{"formula": "Ir2Si (013) surface", "sg": "#62", "xc": "r²SCAN", "work function Φ [eV]": 5.21}
{"formula": "PrMn2Si2", "sg": "I4/mmm", "case": "(001) surface", "xc": "r²SCAN", "work function Φ [eV]": 2.41}
{"formula": "NbIr8", "sg": "I4/mmm", "case": "(110) surface, 17.4 Å film", "xc": "HSE06", "work function Φ [eV]": 5.22}
{"formula": "Al4CoFe3 (100) surface", "sg": "#123", "case": "top layer 4 Al, then Fe3Co", "xc": "r²SCAN", "work function Φ [eV]": 3.39}
{"formula": "B4C2CaTh (0001) surface", "sg": "#166", "xc": "r²SCAN", "work function Φ [eV]": 2.48}
{"formula": "AgCo3Ni2 (11-20) surface", "sg": "#187", "case": "7.6 Å film", "xc": "HISS", "remark": "doubtful: the cells may be in different spin or electronic states, so their differences needn't come from the stated change", "work function Φ [eV]": 4.09}
{"formula": "ThCr2Si2-type Co2ScSi2 (101) surface", "case": "top layer a half layer of Sc, then Co", "xc": "r²SCAN", "work function Φ [eV]": 3.81}
{"formula": "Ca2NiAl3", "sg": "P63/mmc", "case": "(0001) surface, ending in Ca over 3 Al", "xc": "r²SCAN", "work function Φ [eV]": 1.61}
{"formula": "Mo2NiB2", "sg": "Immm", "case": "(001) surface, ending in NiB2 over Mo", "xc": "r²SCAN", "work function Φ [eV]": 5.13}
{"formula": "CaGe2Ir2 (101) surface", "sg": "#139", "case": "top layer a half layer of Ca, then Ir", "xc": "r²SCAN", "work function Φ [eV]": 3.20}
{"formula": "NaTl (011) surface", "sg": "#63", "xc": "r2SCAN+rVV10", "work function Φ [eV]": 3.01}
{"formula": "LuScMg4Rh4", "sg": "Amm2", "case": "(010) surface", "xc": "r²SCAN", "work function Φ [eV]": 3.73}
{"formula": "rock-salt HgTe", "sg": "Fm-3m", "case": "(210) surface, ending in half a plane of HgTe over HgTe", "xc": "r2SCAN+rVV10", "work function Φ [eV]": 4.96, "experiment": "HgTe (F-43m): work function = 5.9 eV"}
{"formula": "HfNi (210) surface", "sg": "#62", "case": "no spin", "xc": "r²SCAN", "work function Φ [eV]": 4.04}
{"formula": "AlCo2Ga (111) surface", "sg": "#123", "case": "top layer AlCo2Ga, then AlCo2Ga", "xc": "r²SCAN", "work function Φ [eV]": 4.67}
{"formula": "AgIn8La2 (113) surface", "sg": "#123", "xc": "r²SCAN", "work function Φ [eV]": 3.81}